Simulation summary

We ran r2SCAN with independent particles and G0W0's gap, at 589 nm on AlSbO4 (aluminum antimonate) [P-421m] (gap: G0W0, wavelength: 589, thickness: 500) and found that its refractive index n at 589 nm (below the direct band gap) is 1.86 and its birefringence Δn at 589 nm for a photon energy below the direct gap is 0.077.

We ran r2SCAN with independent particles and HSE06's gap, at 589 nm on Sr2Bi3RuO12 [C2] (gap: HSE06, wavelength: 589, thickness: 500) and found that its refractive index n at 589 nm (below the direct band gap) is 2.41 and its birefringence Δn at 589 nm for a photon energy below the direct gap is 0.547.